According to HSE06, AgAl4 [R-3m] has a unit cell volume (hexagonal axes) of 247.6 Å³, a number of atoms in the cell of 15 and a volume per atom of 16.51 Å³.
At the PET-MAD-S 1.6 (machine-learned potential) level, MgSnBr6 [P312] shows a unit cell volume (8 atoms) of 226.3 Å³ and a volume per atom of 28.29 Å³.
At the r²SCAN level, KNa4CuO2S [P4/mmm] shows a unit cell volume (Z = 1) of 179.3 Å³.
According to r²SCAN, CaRu2P2 [I4/mmm] has a unit cell volume of 161.3 Å³, a number of formula units Z of 2 and a volume per atom of 16.13 Å³.
According to r²SCAN, BaTa2O6 [P4/mmm] has a unit cell volume (Z = 1) of 127.2 Å³.
According to r²SCAN, ZrZn3 [P63/mmc] has a unit cell volume of 128.1 Å³, a number of formula units Z of 2 and a volume per atom of 16.01 Å³.
At the PBEsol level, Li2UO4 [I4/mmm] shows a unit cell volume of 193.9 Å³ and a number of atoms in the cell of 14.
At the r2SCAN+U level, Li13Co6RuO20 [P1] shows a unit cell volume (40 atoms) of 324.8 Å³.
At the non-SCC DFTB (tight binding) level, quartz (SiO2) [P3121] shows a unit cell volume (Z = 3) of 110.6 Å³ and a volume per atom of 12.29 Å³.
According to rev-vdW-DF2, SnGeSeTe [Pm] has a unit cell volume of 222.7 Å³, a number of formula units Z of 2 and a volume per atom of 27.84 Å³.
At the PET-OMAD-S (machine-learned potential) level, TeS [P1] shows a unit cell volume of 155.6 Å³ and a number of formula units Z of 3.
At the r2SCAN+rVV10 level, RbAgMgI4 [I222] shows a unit cell volume (14 atoms) of 561.3 Å³.
At the r2SCAN+U+rVV10 level, Li2VF6 [R-3] shows a unit cell volume (hexagonal axes) of 295.1 Å³ and a number of formula units Z of 3.
At the PET-OMat-S (machine-learned potential) level, Pt5Cu [P-6m2] shows a unit cell volume (Z = 1) of 90.81 Å³.
At the HSE06 level, Cs4IrS4 [C2/m] (remark: not the ground state) shows a unit cell volume of 658.6 Å³ and a number of formula units Z of 2.
At the PBEsol level, InGaAl4Sb6 [P3m1] shows a unit cell volume (Z = 1) of 359.0 Å³.
According to HSE06, Ga2ZrSe4 [P-6m2] has a unit cell volume (Z = 1) of 187.8 Å³ and a volume per atom of 26.83 Å³.
At the r²SCAN level, hexagonal BaAl2O4 [P63] shows a unit cell volume of 832.2 Å³ and a number of formula units Z of 8.
At the PBE+D3(BJ) level, InS [P63/mmc] shows a unit cell volume (Z = 4) of 209.0 Å³ and a volume per atom of 26.13 Å³.
At the rev-vdW-DF2 level, ordered SnSe0.5S0.5 [Pmn21] shows a unit cell volume of 207.9 Å³, a number of atoms in the cell of 8 and a volume per atom of 25.99 Å³.
At the r²SCAN level, RbYbO2 [R-3m] shows a unit cell volume (hexagonal axes) of 194.5 Å³ and a number of atoms in the cell of 12.
According to PBEsol, ScAlTa2O8 [P2/m] has a unit cell volume (12 atoms) of 132.4 Å³.
At the r²SCAN level, Ca2BiSbO6 [R-3] shows a unit cell volume (hexagonal axes, Z = 3) of 422.3 Å³.
According to r2SCAN+rVV10, KTlGeTe5 [I4/mcm] has a unit cell volume of 1057 Å³ and a number of atoms in the cell of 32.
At the r²SCAN level, Cs2ZnTe2 [Ibam] shows a unit cell volume (20 atoms) of 867.8 Å³.
According to r2SCAN+rVV10, Au5Si2Te7 [C2] has a unit cell volume of 812.3 Å³ and a number of atoms in the cell of 28.
At the HSE06+D3(BJ) level, TiTeSe [Cm] shows a unit cell volume of 405.4 Å³ and a number of atoms in the cell of 18.
At the r²SCAN level, IrAl3 [P42/mnm] shows a unit cell volume (16 atoms) of 274.1 Å³.
At the r²SCAN level, CaCo2O4 [Cmcm] shows a unit cell volume of 264.0 Å³ and a number of atoms in the cell of 28.
At the r²SCAN level, Sc3InO [P63/mmc] shows a unit cell volume (Z = 6) of 528.3 Å³.
According to PBE, CaSn2Sb2 [P-3m1] has a unit cell volume of 166.8 Å³, a number of formula units Z of 1 and a volume per atom of 33.37 Å³.
At the SevenNet-0 (machine-learned potential) level, AlGa3O4 [C2] shows a unit cell volume of 223.3 Å³, a number of formula units Z of 2 and a volume per atom of 13.95 Å³.